We ran r²SCAN+rVV10 on SbAsO3 (P21/c, #14) and found that its unit cell volume is 336.8 Å³, its number of atoms in the cell is 20 and its volume per atom is 16.84 Å³.
We ran rigid-ion Morse (force field) on SnSi3O8 (C2/m) and found that its unit cell volume is 220.0 Å³ and its number of formula units Z is 2.
We ran PBEsol on SnHfSi2O7 (C2, #5) and found that its volume of the conventional unit cell (22 atoms) is 278.8 Å³ and its volume per atom is 12.67 Å³.
We ran r²SCAN+U on BeCrF6 (C2) and found that its unit cell volume (Z = 2) is 207.4 Å³.